Simulation summary

| crystal | space group | functional | result |
|---|---|---|---|
| Sn2GeSi | Pmm2 | PBE | unit cell volume 115.1 Å³; number of formula units Z 1 |
| Hf₃MoN₄ | No. 31 | LDA | volume of the unit cell (Z = 2) 175.3 Å³; volume per atom 10.95 Å³ |
| MgCdZn₆O₈ | No. 8 | MACE-MPA-0 (machine-learned potential) | cell volume 412.1 Å³; number of atoms in the cell 32; volume per atom 12.88 Å³ |
| gold(III) oxide (Au₂O₃) | No. 43 | AM05 | cell volume 524.4 Å³; number of formula units Z 8 |
| SrPd₂Au₄ | No. 139 | PET-OMat-S (machine-learned potential) | conventional cell volume (14 atoms) 275.8 Å³ |
| Au₇Ga | No. 225 | PBEsol | cell volume V (Z = 4) 541.2 Å³; volume per atom 16.91 Å³ |
| NiCuIn | Amm2 | OFR2 | cell volume (Z = 4) 189.5 Å³; volume per atom 15.79 Å³ |
| Sr₂Bi₂O₇ | No. 74 | r2SCAN+D3(BJ)+SOC | volume of the conventional unit cell (Z = 4) 659.9 Å³ |
| C₄H₄TlI₃N₂ | No. 2 | r2SCAN+D3(BJ) | unit cell volume (Z = 2) 580.9 Å³ |
| Co₂Pt₃NiCuAu | No. 2 | MACE-MPA-0 (machine-learned potential) | volume of the unit cell 223.6 Å³; number of formula units Z 2 |
| antifluorite sodium sulfide | - | r²SCAN | unit-cell volume (12 atoms) 273.8 Å³ |
| LiBiZrTiO6 | Cm | PBE | volume of the conventional unit cell 302.0 Å³; number of formula units Z 2; volume per atom 15.10 Å³ |